## In4SbAs3Sn4S4 in R3m
DFT (PBEsol) results
unit-cell volume (hexagonal axes, 48 atoms): 1309 Å³

## Sc3Au4Al2 in Amm2, no. 38
r2SCAN meta-GGA results
unit-cell volume: 332.5 Å³
number of formula units Z: 2
volume per atom: 18.47 Å³

## CoNi3 in I4/mmm, no. 139
SevenNet-l3i5 (machine-learned potential) results
unit-cell volume: 173.4 Å³
number of atoms in the cell: 16

## gallium orthoniobate in P2/c, no. 13
r2SCAN meta-GGA results
unit-cell volume (Z = 2): 127.2 Å³